Simulation summary

GGA-PBE predicts that TiW2 (space group Fmmm) has a volume of the unit cell (12 atoms) of 194.2 Å³.

PET-OMat-S (machine-learned potential) gives AlIn2Sb3 (space group #119) a volume of the unit cell of 411.4 Å³, a number of formula units Z of 2 and a volume per atom of 34.28 Å³.

r²SCAN gives CrB-type YSi (space group #63) a volume of the unit cell (Z = 4) of 173.8 Å³.

MACE-MPA-0 (machine-learned potential) predicts that Al2NiRh (space group #123) has a volume of the unit cell (Z = 1) of 51.21 Å³.

PET-OMat-S (machine-learned potential) gives MoWCSi (space group #25) a volume of the unit cell (4 atoms) of 52.60 Å³ and a volume per atom of 13.15 Å³.

OFR2 predicts that Cd3MgTe4 (space group #121) has a volume of the unit cell of 541.3 Å³ and a number of formula units Z of 2.

GGA-PBEsol predicts that AlAgSr2 (space group #225) has a volume of the unit cell of 465.2 Å³, a number of atoms in the cell of 16 and a volume per atom of 29.08 Å³.

AM05 predicts that PdNb6W (space group #139) has a volume of the unit cell of 272.2 Å³ and a number of formula units Z of 2.

r²SCAN predicts that Tc2LaKO6 (space group #63) has a volume of the unit cell of 496.0 Å³ and a number of atoms in the cell of 40.

HSE06+D3 predicts that CdGeN2 (space group #122) has a volume of the unit cell of 202.9 Å³ and a number of atoms in the cell of 16.

r²SCAN gives W3VB4 (space group #25) a volume of the unit cell (8 atoms) of 80.08 Å³.

rVV10 predicts that B19 WIr (space group Pmma) has a volume of the unit cell of 62.27 Å³ and a number of atoms in the cell of 4.

r2SCAN+rVV10 predicts that NbOF3 (space group #44) has a volume of the unit cell of 128.1 Å³, a number of formula units Z of 2 and a volume per atom of 12.81 Å³.

optB86b-vdW predicts that SnInF3 (space group #148) has a volume of the unit cell (hexagonal axes) of 593.4 Å³ and a number of formula units Z of 6.

r²SCAN predicts that Al10Pd2La (space group #69) has a volume of the unit cell of 890.8 Å³ and a number of formula units Z of 4.

PBE+D3(BJ) gives SnZrS2Se2 (space group #156) a volume of the unit cell (Z = 1) of 143.1 Å³.